diamond (carbon) by PBE+SOC → conventional cell volume (8 atoms) 46.45 Å³
BaTaO3 in Pm-3m by DFT-PBEsol → conventional cell volume (5 atoms) 68.08 Å³